Computed values

Compound	Symmetry	Method	Remark	Result
CoPt6Rh5	Immm, No. 71	DFT (r2SCAN)	-	absolute local spin moment on Co including SOC 2.28 Bohr magnetons; absolute local spin moment on Pt including SOC 0.28 Bohr magnetons; spin contribution to the total magnetic moment with SOC 6.29 μB per formula unit
glassy 48.1Al2O3·28.1HfO2·23.7TiO2	-	r²SCAN+rVV10	a learned potential made the glass	cv (harmonic, 100 K) 0.169 J/(g K); cv (harmonic, 150 K) 0.285 J/(g K); cv (harmonic, 200 K) 0.385 J/(g K); cv (harmonic, 250 K) 0.465 J/(g K); cv (harmonic, 300 K) 0.528 J/(g K); cv (harmonic, 400 K) 0.612 J/(g K)
GaH5Li2	I41/amd, No. 141	DFT (r2SCAN)	-	mean Bader basin volume V_Bader of Li 3.7 Å³; mean Bader basin volume V_Bader of Ga 15.7 Å³; mean Bader basin volume V_Bader of H 12.0 Å³
Au2Sc2Zr	P4/mbm, No. 127	DFT (r2SCAN)	-	formation energy from the elements -0.64 eV per atom